r2SCAN+rVV10 run on AgSn2Te4 (R-3m) finished: mean interband ε2 from 800 to 2500 nm = 23
r2SCAN meta-GGA run on LaPdAuSn (P-3m1) finished: mean interband ε2 from 800 to 2500 nm = 25
r2SCAN meta-GGA run on TiPd8Zn2 (C2/m) finished: mean interband ε2 from 800 to 2500 nm = 51
r2SCAN meta-GGA run on BaNi6Ga4 (P-6m2) finished: mean interband ε2 from 800 to 2500 nm = 44
r2SCAN+rVV10 run on NbSe3 (P21/m) finished: mean interband ε2 from 800 to 2500 nm = 7.0
r2SCAN meta-GGA run on Zr3C2 (Fddd) finished: mean interband ε2 from 800 to 2500 nm = 26
r2SCAN meta-GGA run on Ca7Sn3O2 (Cmmm) finished: mean interband ε2 from 800 to 2500 nm = 10
r2SCAN meta-GGA run on Hf5Ga6 (Cmmm) finished: mean interband ε2 from 800 to 2500 nm = 27
r2SCAN meta-GGA run on CaPd2Au10 (Fmmm) finished: mean interband ε2 from 800 to 2500 nm = 34
r2SCAN meta-GGA run on La2NiSn (Pnma) finished: mean interband ε2 from 800 to 2500 nm = 29
r2SCAN meta-GGA run on LuNiAl (P-62m) finished: mean interband ε2 from 800 to 2500 nm = 32
r2SCAN meta-GGA run on HfCuIn (Cmcm) finished: mean interband ε2 from 800 to 2500 nm = 25
r2SCAN meta-GGA run on Zr3Ni2Ge4 (C2/m) finished: mean interband ε2 from 800 to 2500 nm = 33
r2SCAN meta-GGA run on Zr4Ag3 (I4/mmm) finished: mean interband ε2 from 800 to 2500 nm = 32
r2SCAN meta-GGA run on Pd3Zn2 (P4/mmm) finished: mean interband ε2 from 800 to 2500 nm = 31
r2SCAN meta-GGA run on MgPtAu4 (C2/c) finished: mean interband ε2 from 800 to 2500 nm = 30